First-principles data

With DFT-r2SCAN, we obtain for Li3Ni2 [R-3m] (remark: the magnetic order is undecided) a maximum local magnetic moment of 0.38 μ_B, a μ_0M of 0.11 T, a magnitude of the spin polarisation P at the Fermi energy of 10 % and an energy of the lowest non-ferromagnetic order relative to the ferromagnetic state of 0.2 meV per magnetic atom.